r2SCAN+rVV10 gives AuLaSb [P63/mmc] a reflectance (450 nm) of 46 %, a reflectance (550 nm) of 51 %, a reflectance (633 nm) of 50 % and a reflectance (650 nm) of 50 %.